HSE run on Sc6WO12 (space group R-3), (11-20) surface, ending in Sc over O, O, Sc and O, from the bulk band edges finished: surface electron affinity = 1.27 eV
HSE06+D3 run on ZrS2I2 (space group P-1), sheet, 1 layer finished: surface electron affinity = 4.31 eV
r2SCAN+rVV10 run on CsAgO (space group I4/mmm), (101) facet, half a plane of Cs termination above O, from the bulk band edges finished: surface electron affinity = 0.97 eV
GGA-PBEsol run on In₃Ga₂PAs₄ (space group Cm), (010) facet, film thickness 4.2 Å finished: surface electron affinity = 3.65 eV
r2SCAN+U run on Ca2FeSbO6 (space group P21/c), (001) surface, ending in Ca2O2 over 2 O, from the bulk band edges finished: surface electron affinity = 1.88 eV
HSE run on Ba₂NF (space group R-3m), (10-14) facet, Ba termination above NF, from the bulk band edges finished: surface electron affinity = 0.54 eV
r²SCAN run on Li₃RhH₆ (space group Pnma), (001) facet, H termination above Li, 2 H and Rh, from the bulk band edges finished: surface electron affinity = 2.99 eV
HSE run on KBi₂CuS₄ (space group Cmc2₁), (130) facet, Cu termination above K, from the bulk band edges finished: surface electron affinity = 3.34 eV
HSE run on BaTeSe₃ (space group Pnma), (011) facet, half a plane of Te termination above Se, from the bulk band edges finished: surface electron affinity = 3.81 eV
r²SCAN run on La₂O₂(CN₂) (space group P-3m1), (10-10) facet, half a plane of CN₂ termination above LaO, from the bulk band edges finished: surface electron affinity = 1.64 eV
TASK run on FrGaS₂ (space group C2/c), (001) facet, film thickness 5.4 Å finished: surface electron affinity = 0.69 eV
HSE run on NiP₂O₆ (space group C2/c), (110) facet, half a plane of Ni termination above Ni and O, from the bulk band edges finished: surface electron affinity = 2.51 eV
r2SCAN+U run on Y2CuFeO6 (space group P21/c), (11-3) surface, ending in O over 3 O, from the bulk band edges finished: surface electron affinity = 5.40 eV
HSE run on Mg₄Se₃S (space group Pmn2₁), (110) facet, MgS termination above MgSe, from the bulk band edges finished: surface electron affinity = 2.93 eV
HSE run on BiIn₃S₆ (space group P2₁/m), (10-1) facet, S termination above In and S, from the bulk band edges finished: surface electron affinity = 4.12 eV
r2SCAN+U+rVV10 run on CrBr₂ (space group C2/m), (100) facet, Br termination above Cr, from the bulk band edges finished: surface electron affinity = 4.39 eV